Calculated properties

Formula	Space group	System	Method	Remark	Result
cinnabar (HgS)	P3221	La on Hg's site, in the growth that favours it most	r2SCAN+rVV10 with HSE06 band edges	-	ΔE_f(q = +1) with the Fermi energy at the VBM -0.10 eV; ΔE_f(q = -1) with the Fermi energy at the VBM 3.94 eV
ordered Mg0.5Cd0.25Zn0.25S	I-42m, #121	magnesium-on-zinc antisite, defect formation energy minimized over growth conditions	r2SCAN with HSE06 band edges	-	ΔE_f(q = +2) with the Fermi energy at the VBM 0.28 eV; ΔE_f(q = 0) with the Fermi energy at the VBM 0.00 eV
ZnS	P3m1, #156	indium-on-zinc substitution, 1b site (1/3, 2/3, 0.38), under the growth conditions most favorable for the defect	r2SCAN with HSE06 band edges	further charges may be stable	ΔE_f(q = +1) with the Fermi energy at the VBM -1.54 eV; ΔE_f(q = -1) with the Fermi energy at the VBM 4.61 eV
InY3O6	R-3, #148	yttrium-on-indium antisite, 3b lattice site, (x, y, z) = (0, 0, 0.5), growth limit where this defect forms most easily	r2SCAN with HSE06 band edges	further charges may be stable; Its formation energy is below zero at every Fermi level, so either the crystal takes up this defect in bulk, or a competing phase that would limit it isn't listed	ΔE_f(q = 0) with the Fermi energy at the VBM -0.12 eV
defect chalcopyrite Ga2ZnTe4	-	zinc vacancy, defect formation energy minimized over growth conditions	r2SCAN+rVV10 with HSE06 band edges	-	ΔE_f(q = 0) with the Fermi energy at the VBM 1.54 eV; ΔE_f(q = -1) with the Fermi energy at the VBM 1.76 eV; ΔE_f(q = -2) with the Fermi energy at the VBM 2.23 eV
YSF	P63/mmc	F vacancy, site 2d at 1/3 2/3 0.75, in the growth that favours it most	r2SCAN with HSE06 band edges	The perfect crystal gains by a distortion that a defect or a carrier set off in another calculation, so it is probably unstable at 0 K, and these numbers are for the undistorted form	ΔE_f(q = +1) with the Fermi energy at the VBM -3.53 eV; ΔE_f(q = 0) with the Fermi energy at the VBM 0.00 eV
YGaS3	Ama2	Ga on S's site, site 4b at 0.25 0.07 0.71, in the growth that favours it most	r2SCAN+rVV10 with HSE06 band edges	-	ΔE_f(q = +3) with the Fermi energy at the VBM -1.59 eV; ΔE_f(q = +2) with the Fermi energy at the VBM 0.00 eV; ΔE_f(q = +1) with the Fermi energy at the VBM 0.89 eV; ΔE_f(q = -1) with the Fermi energy at the VBM 5.05 eV; ΔE_f(q = -2) with the Fermi energy at the VBM 7.55 eV; ΔE_f(q = -3) with the Fermi energy at the VBM 10.66 eV
hexagonal GeSb4Te7	P-3m1	Te vacancy, site 2d at 1/3 2/3 0.65, in the growth that favours it most	r2SCAN+rVV10 with HSE06 band edges	further charges may be stable	ΔE_f(q = 0) with the Fermi energy at the VBM 1.33 eV
Cu3AsS4	Pmn2_1, #31	arsenic self-interstitial, defect formation energy minimized over growth conditions	r2SCAN with HSE06 band edges	further charges may be stable	ΔE_f(q = +1) with the Fermi energy at the VBM 2.80 eV; ΔE_f(q = -1) with the Fermi energy at the VBM 3.46 eV
VAlO4	P-1, #2	silicon-on-aluminum substitution, 2i, frac. coords. 0.46 0.38 0.71, growth conditions minimizing the defect's E_form	r2SCAN with HSE06 band edges	further charges may be stable	ΔE_f(q = +1) with the Fermi energy at the VBM -1.92 eV; ΔE_f(q = 0) with the Fermi energy at the VBM 1.66 eV
Ti3GeO8	C222, #21	oxygen self-interstitial, defect formation energy minimized over growth conditions	r2SCAN with HSE06 band edges	-	ΔE_f(q = -2) with the Fermi energy at the VBM 8.19 eV
ordered GeTe0.5Se0.5	R3m, #160	selenium-on-tellurium antisite, defect formation energy minimized over growth conditions	r2SCAN+rVV10 with HSE06 band edges	-	ΔE_f(q = 0) with the Fermi energy at the VBM 0.07 eV; ΔE_f(q = -2) with the Fermi energy at the VBM 0.62 eV
BaZnBO3F	P-6, #174	boron vacancy, defect formation energy minimized over growth conditions	r2SCAN with HSE06 band edges	further charges may be stable	ΔE_f(q = -3) with the Fermi energy at the VBM 14.06 eV
Ti2CaO5	Pbam, #55	titanium-on-calcium antisite, defect formation energy minimized over growth conditions	r2SCAN with HSE06 band edges	further charges may be stable	ΔE_f(q = +3) with the Fermi energy at the VBM -7.35 eV; ΔE_f(q = +2) with the Fermi energy at the VBM -6.24 eV; ΔE_f(q = +1) with the Fermi energy at the VBM -2.77 eV
In2SrP2	P6_3/mmc, #194	strontium vacancy, defect formation energy minimized over growth conditions	r2SCAN+rVV10 with HSE06 band edges	further charges may be stable	ΔE_f(q = -2) with the Fermi energy at the VBM 1.50 eV
AgCuGeSe3	Cc	F on Se's site, site 4a at 0.4 0.25 0.1, in the growth that favours it most	r2SCAN with HSE06 band edges	further charges may be stable	ΔE_f(q = +1) with the Fermi energy at the VBM 0.55 eV; ΔE_f(q = -1) with the Fermi energy at the VBM 1.82 eV
AuAlSe2	Ibam	Al on Se's site, in the growth that favours it most	r2SCAN+rVV10 with HSE06 band edges	-	ΔE_f(q = +3) with the Fermi energy at the VBM 5.67 eV; ΔE_f(q = +2) with the Fermi energy at the VBM 5.06 eV; ΔE_f(q = +1) with the Fermi energy at the VBM 4.70 eV; ΔE_f(q = 0) with the Fermi energy at the VBM 5.38 eV; ΔE_f(q = -2) with the Fermi energy at the VBM 7.16 eV; ΔE_f(q = -3) with the Fermi energy at the VBM 8.83 eV
RuFeTiSi	F-43m, #216	silicon vacancy, defect formation energy minimized over growth conditions	r2SCAN with HSE06 band edges	further charges may be stable	ΔE_f(q = -4) with the Fermi energy at the VBM 5.59 eV
Al2MgS4	R-3m, #166	beryllium-on-aluminum substitution, defect formation energy minimized over growth conditions	r2SCAN+rVV10 with HSE06 band edges	further charges may be stable	ΔE_f(q = +1) with the Fermi energy at the VBM 1.12 eV; ΔE_f(q = 0) with the Fermi energy at the VBM 0.68 eV; ΔE_f(q = -1) with the Fermi energy at the VBM 1.47 eV
Tc3Se4I	P2_1/c, #14	technetium vacancy, Wyck. 4e, frac. coords 0.04 0.06 0.66, defect's lowest-energy growth limit	r2SCAN+rVV10 with HSE06 band edges	further charges may be stable	ΔE_f(q = +2) with the Fermi energy at the VBM 4.14 eV; ΔE_f(q = +1) with the Fermi energy at the VBM 3.74 eV; ΔE_f(q = 0) with the Fermi energy at the VBM 4.00 eV; ΔE_f(q = -1) with the Fermi energy at the VBM 4.80 eV; ΔE_f(q = -2) with the Fermi energy at the VBM 6.05 eV; ΔE_f(q = -3) with the Fermi energy at the VBM 8.18 eV
ordered Mg0.5Zn0.5Se	Cm, #8	hydrogen at an interstitial site, defect formation energy minimized over growth conditions	r2SCAN+rVV10 with HSE06 band edges	-	ΔE_f(q = +1) with the Fermi energy at the VBM 0.51 eV; ΔE_f(q = 0) with the Fermi energy at the VBM 2.70 eV; ΔE_f(q = -1) with the Fermi energy at the VBM 3.76 eV
Au2MgF8	P2_1/c, #14	fluorine vacancy, Wyck. 4e, frac. coords 0.43 0.7 0.28, defect's lowest-energy growth limit	r2SCAN with HSE06 band edges	-	ΔE_f(q = +1) with the Fermi energy at the VBM -0.36 eV; ΔE_f(q = 0) with the Fermi energy at the VBM 1.05 eV; ΔE_f(q = -1) with the Fermi energy at the VBM 4.75 eV
Sn3TiO8	Immm, #71	antimony-on-tin substitution, 2b lattice site, (x, y, z) = (0, 0.5, 0.5), growth limit where this defect forms most easily	r2SCAN with HSE06 band edges	-	ΔE_f(q = +1) with the Fermi energy at the VBM -2.96 eV; ΔE_f(q = -1) with the Fermi energy at the VBM 3.83 eV
SrTeO4	Pbcn, #60	nitrogen-on-oxygen substitution, defect on 8d at 0.19, 0.46, 0.57, under the growth conditions where it forms most easily	r2SCAN with HSE06 band edges	-	ΔE_f(q = +1) with the Fermi energy at the VBM 4.10 eV; ΔE_f(q = 0) with the Fermi energy at the VBM 4.28 eV; ΔE_f(q = -1) with the Fermi energy at the VBM 6.57 eV